## Pt<sub>4</sub>Cu<sub>3</sub>Au<sub>12</sub> in R3, slab: large
RPBE results
remark: −0.81 eV on another face
adsorption energy of S by RPBE: -1.33 eV